First-principles data

## orthorhombic Ti$_{5}$Ta$_{5}$Ge$_{6}$ in Amm2
r2SCAN meta-GGA results
optical reflectivity R at 450 nm: 48 %
optical reflectivity R at 550 nm: 51 %
optical reflectivity R at 633 nm: 52 %
optical reflectivity R at 650 nm: 52 %

## trigonal YScCTe in P$\bar{3}$m1
r2SCAN meta-GGA results
optical reflectivity R at 450 nm: 30 %
optical reflectivity R at 550 nm: 37 %
optical reflectivity R at 633 nm: 38 %
optical reflectivity R at 650 nm: 38 %

## trigonal Mg$_{2}$Rh$_{3}$Ge in P$\bar{3}$m1
r2SCAN meta-GGA results
optical reflectivity R at 450 nm: 51 %
optical reflectivity R at 550 nm: 50 %
optical reflectivity R at 633 nm: 52 %
optical reflectivity R at 650 nm: 53 %

## La3Pd2Al4 in C2/m
r2SCAN meta-GGA results
optical reflectivity R at 450 nm: 56 %
optical reflectivity R at 550 nm: 56 %
optical reflectivity R at 633 nm: 58 %
optical reflectivity R at 650 nm: 59 %

## LiNi2Sn in Fm-3m
r2SCAN meta-GGA results
optical reflectivity R at 450 nm: 36 %
optical reflectivity R at 550 nm: 47 %
optical reflectivity R at 633 nm: 54 %
optical reflectivity R at 650 nm: 55 %

## MgCoIrGa in F-43m
r2SCAN meta-GGA results
optical reflectivity R at 450 nm: 53 %
optical reflectivity R at 550 nm: 61 %
optical reflectivity R at 633 nm: 65 %
optical reflectivity R at 650 nm: 65 %

## Ir5PdAl6 in Cmmm
r2SCAN meta-GGA results
optical reflectivity R at 450 nm: 38 %
optical reflectivity R at 550 nm: 43 %
optical reflectivity R at 633 nm: 49 %
optical reflectivity R at 650 nm: 50 %

## tetragonal WPdAu in P4/nmm
r2SCAN meta-GGA results
optical reflectivity R at 450 nm: 57 %
optical reflectivity R at 550 nm: 60 %
optical reflectivity R at 633 nm: 66 %
optical reflectivity R at 650 nm: 66 %

## orthorhombic Y$_{6}$Ru$_{2}$In in Immm
r2SCAN meta-GGA results
optical reflectivity R at 450 nm: 56 %
optical reflectivity R at 550 nm: 56 %
optical reflectivity R at 633 nm: 54 %
optical reflectivity R at 650 nm: 54 %

## cubic Dy$_{3}$Ni$_{6}$Ga$_{2}$ in Im$\bar{3}$m
r2SCAN meta-GGA results
optical reflectivity R at 450 nm: 51 %
optical reflectivity R at 550 nm: 66 %
optical reflectivity R at 633 nm: 70 %
optical reflectivity R at 650 nm: 71 %

## orthorhombic Ca$_{3}$Zn$_{4}$ in Cmcm
r2SCAN meta-GGA results
optical reflectivity R at 450 nm: 55 %
optical reflectivity R at 550 nm: 65 %
optical reflectivity R at 633 nm: 69 %
optical reflectivity R at 650 nm: 69 %

## TiNiPdPt in I-4m2
r2SCAN meta-GGA results
optical reflectivity R at 450 nm: 68 %
optical reflectivity R at 550 nm: 61 %
optical reflectivity R at 633 nm: 58 %
optical reflectivity R at 650 nm: 57 %

## orthorhombic Zr$_{6}$NbZn in Fmmm
r2SCAN meta-GGA results
optical reflectivity R at 450 nm: 56 %
optical reflectivity R at 550 nm: 60 %
optical reflectivity R at 633 nm: 63 %
optical reflectivity R at 650 nm: 64 %

## trigonal SrCaPt$_{2}$Ga$_{2}$ in P$\bar{3}$m1
r2SCAN meta-GGA results
optical reflectivity R at 450 nm: 55 %
optical reflectivity R at 550 nm: 55 %
optical reflectivity R at 633 nm: 56 %
optical reflectivity R at 650 nm: 57 %

## cubic MgIrCuIn in F$\bar{4}$3m
r2SCAN meta-GGA results
optical reflectivity R at 450 nm: 40 %
optical reflectivity R at 550 nm: 51 %
optical reflectivity R at 633 nm: 60 %
optical reflectivity R at 650 nm: 63 %

## hexagonal TiMoAs in P$\bar{6}$2m
r2SCAN meta-GGA results
optical reflectivity R at 450 nm: 57 %
optical reflectivity R at 550 nm: 57 %
optical reflectivity R at 633 nm: 60 %
optical reflectivity R at 650 nm: 61 %

## MgAuAl in Pnma
r2SCAN meta-GGA results
optical reflectivity R at 450 nm: 58 %
optical reflectivity R at 550 nm: 57 %
optical reflectivity R at 633 nm: 70 %
optical reflectivity R at 650 nm: 72 %

## tetragonal Ca$_{4}$MgGa$_{3}$ in P4/mmm
r2SCAN meta-GGA results
optical reflectivity R at 450 nm: 63 %
optical reflectivity R at 550 nm: 57 %
optical reflectivity R at 633 nm: 57 %
optical reflectivity R at 650 nm: 58 %

## Hf2PdAl3 in P63/mmc
r2SCAN meta-GGA results
optical reflectivity R at 450 nm: 46 %
optical reflectivity R at 550 nm: 52 %
optical reflectivity R at 633 nm: 52 %
optical reflectivity R at 650 nm: 51 %

## Ca9Sb3N2 in P-3m1
r²SCAN+rVV10 results
optical reflectivity R at 450 nm: 32 %
optical reflectivity R at 550 nm: 19 %
optical reflectivity R at 633 nm: 22 %
optical reflectivity R at 650 nm: 26 %

## Ta5Nb2Ni6 in R-3m
r2SCAN meta-GGA results
optical reflectivity R at 450 nm: 57 %
optical reflectivity R at 550 nm: 55 %
optical reflectivity R at 633 nm: 59 %
optical reflectivity R at 650 nm: 60 %

## cubic TaNbMoCr in F$\bar{4}$3m
r2SCAN meta-GGA results
optical reflectivity R at 450 nm: 55 %
optical reflectivity R at 550 nm: 55 %
optical reflectivity R at 633 nm: 54 %
optical reflectivity R at 650 nm: 54 %

## monoclinic Ag$_{7}$Au$_{2}$In$_{2}$ in C2/m
r2SCAN meta-GGA results
optical reflectivity R at 450 nm: 72 %
optical reflectivity R at 550 nm: 82 %
optical reflectivity R at 633 nm: 85 %
optical reflectivity R at 650 nm: 86 %

## orthorhombic Er$_{2}$Ru$_{3}$Si$_{5}$ in Ibam
r2SCAN meta-GGA results
optical reflectivity R at 450 nm: 44 %
optical reflectivity R at 550 nm: 43 %
optical reflectivity R at 633 nm: 44 %
optical reflectivity R at 650 nm: 45 %

## Sc5Rh2Al4 in Pbam
r2SCAN meta-GGA results
optical reflectivity R at 450 nm: 51 %
optical reflectivity R at 550 nm: 53 %
optical reflectivity R at 633 nm: 54 %
optical reflectivity R at 650 nm: 54 %

## Au2SbTe in R3m
r2SCAN meta-GGA results
optical reflectivity R at 450 nm: 73 %
optical reflectivity R at 550 nm: 77 %
optical reflectivity R at 633 nm: 76 %
optical reflectivity R at 650 nm: 75 %

## SrMgGa3 in Cmcm
r2SCAN meta-GGA results
optical reflectivity R at 450 nm: 50 %
optical reflectivity R at 550 nm: 47 %
optical reflectivity R at 633 nm: 50 %
optical reflectivity R at 650 nm: 51 %

## orthorhombic La$_{4}$Ni$_{3}$Ge in Pmm2
r2SCAN meta-GGA results
optical reflectivity R at 450 nm: 52 %
optical reflectivity R at 550 nm: 53 %
optical reflectivity R at 633 nm: 54 %
optical reflectivity R at 650 nm: 53 %

## trigonal Nb$_{2}$Ni$_{4}$Zn$_{3}$ in P$\bar{3}$m1
r2SCAN meta-GGA results
optical reflectivity R at 450 nm: 55 %
optical reflectivity R at 550 nm: 53 %
optical reflectivity R at 633 nm: 54 %
optical reflectivity R at 650 nm: 54 %

## tetragonal Ba$_{2}$Pd$_{3}$CuGe$_{4}$ in P$\bar{4}$m2
r2SCAN meta-GGA results
optical reflectivity R at 450 nm: 36 %
optical reflectivity R at 550 nm: 61 %
optical reflectivity R at 633 nm: 67 %
optical reflectivity R at 650 nm: 67 %

## hexagonal Hf$_{2}$RhAl$_{3}$ in P6$_{3}$/mmc
r2SCAN meta-GGA results
optical reflectivity R at 450 nm: 45 %
optical reflectivity R at 550 nm: 51 %
optical reflectivity R at 633 nm: 53 %
optical reflectivity R at 650 nm: 53 %

## orthorhombic PdAgGa$_{4}$ in Fddd
r2SCAN meta-GGA results
optical reflectivity R at 450 nm: 66 %
optical reflectivity R at 550 nm: 70 %
optical reflectivity R at 633 nm: 65 %
optical reflectivity R at 650 nm: 65 %